Calculated properties

According to r2SCAN+rVV10, BaAl2Sb4 [No. 12] has a conventional cell volume of 471.5 Å³ and a number of atoms in the cell of 14.
At the rev-vdW-DF2 level, Cs3Li2GeAsP2 [P-1] shows a conventional cell volume (Z = 2) of 501.5 Å³.
At the DFT (PBEsol) level, Li3TaNb2O9 [No. 8] shows a conventional cell volume of 368.1 Å³ and a number of atoms in the cell of 30.
At the r2SCAN meta-GGA level, Sc6Si [Cmcm] shows a conventional cell volume (28 atoms) of 657.7 Å³ and a volume per atom of 23.49 Å³.
At the SevenNet-0 (machine-learned potential) level, SrRhCoP2 [No. 119] shows a conventional cell volume (10 atoms) of 179.3 Å³ and a volume per atom of 17.93 Å³.
According to rVV10, VPtS2Se2 [No. 12] has a conventional cell volume of 245.0 Å³ and a number of formula units Z of 2.
According to r2SCAN+rVV10, AsS2 [C2/m] has a conventional cell volume of 516.5 Å³ and a number of formula units Z of 8.
According to SOGGA, LiCu3Cl4 [No. 121] has a conventional cell volume of 299.3 Å³ and a number of formula units Z of 2.